Q: What does r2SCAN meta-GGA give for tetragonal Sc$_2$CuSb$_4$ (space group P$\bar{4}$m2)?
A: The size of the Cu NMR quadrupolar coupling C$_Q$ is 4.86 MHz and the highest-frequency Cu NQR line is 2.43 MHz.

Task: estimate the r2SCAN meta-GGA result for tetragonal HfZr$_2$NbO (space group P4/mmm).
Answer: interband ε$_2$ at 3 eV 14 and interband ε$_2$ at 5 eV 10

Q: What does DFT (PBEsol) give for monoclinic InGa$_2$AlAs$_4$ (space group Cm)?
A: The formation energy from the elements is -0.30 eV atom⁻¹.

Q: What does MACE-MPA-0 (machine-learned potential) give for Sc4Pd3PtZn2 (space group Cm)?
A: The mean atomic volume is 18.4 Å³ per atom.

Q: What does r2SCAN+U give for rhombohedral Ba$_2$Co$_2$PaO$_6$ (space group R$\bar{3}$m)?
A: The ΔE to next VB (same spin) is 0.02 eV.

Q: What does r2SCAN meta-GGA give for hexagonal BaGaSi (space group P$\bar{6}$m2)?
A: The Ba 5d partial density of states at the Fermi level per eV per Ba atom is 0.67, the Ga 4s partial density of states at the Fermi level per eV per Ga atom is 0.018, the Ga 4p partial density of states at the Fermi level per eV per Ga atom is 0.27 and the Si 3p partial density of states at the Fermi level per eV per Si atom is 0.17.

Q: What does r2SCAN+rVV10 give for P63/mmc Ti3SiC2(0001) on Imma MgB7(001) (remark: this method failed a lab check: work of separation)?
A: The ideal work of separation is 3.87 J/m².

Q: What does r2SCAN+rVV10 give for Gd2SbI2 (space group P-3m1)?
A: The unscreened intraband plasma energy is 2.80 eV, the minimum unscreened ħω_p over polarizations is 0.57 eV, the position of the lowest plasmon resonance is 1.39 eV, the threshold photon energy ħω_ib for interband absorption is 0.71 eV, the spectral width of the transmission window above the plasmon is 0.00 eV and the opaque-surface solar absorptance α$_{sol}$ is 70 %.

Q: What does r2SCAN + spin-orbit coupling give for holes in orthorhombic strontium imide (space group Pnma)?
A: The S (900 K, doping 1e+18 cm⁻³) is 760 uV/K, the S (900 K, doping 1e+19 cm⁻³) is 562 uV/K, the S (900 K, doping 1e+20 cm⁻³) is 367 uV/K and the S (900 K, doping 1e+21 cm⁻³) is 190 uV/K.

Task: estimate the r2SCAN meta-GGA result for LiErSe2 (space group R-3m).
Answer: G-modulus 28.6 GPa, Young's modulus 71.0 GPa, lateral contraction ratio ν 0.24, D$_{calc}$ 6.09 g/cm³, bulk modulus under hydrostatic loading 44.7 GPa and universal anisotropic index 0.62

Q: What does HSE06 hybrid DFT give for CePuPBr2 (space group P3m1)?
A: The theoretical E$_{gap}$ is 0.00 eV.

Q: What does r2SCAN+rVV10 give for triclinic C$_{13}$H$_9$FO$_3$ (space group P$\bar{1}$)?
A: The distance between the nearest hydrogen and oxygen atoms is 1.02 Å, the distance between the nearest carbon and hydrogen atoms is 1.08 Å, the distance between the nearest carbon and oxygen atoms is 1.24 Å, the distance between the nearest carbon and fluorine atoms is 1.36 Å and the C–C nearest-neighbor distance is 1.38 Å.

Q: What does r2SCAN meta-GGA give for tetragonal ThPtSi (space group I4$_1$md)?
A: The Bader volume averaged over Th sites is 21.8 Å³, the Bader volume averaged over Pt sites is 25.6 Å³ and the Bader volume averaged over Si sites is 16.8 Å³.

Q: What does r2SCAN+rVV10 give for tetragonal BaCu$_2$Te$_2$ (space group I4/mmm) (remark: has imaginary modes; without LO-TO splitting)?
A: The top zone-centre optical mode is 143 cm^-1.

Q: What does DFT-LDA give for rhombohedral KZrS$_2$ (space group R$\bar{3}$m)?
A: The incompressibility is 68 GPa.

Q: What does r2SCAN meta-GGA give for Rb5AuO (space group C2/c)?
A: The number of electrons per f.u. not assigned to any atom is 0.32.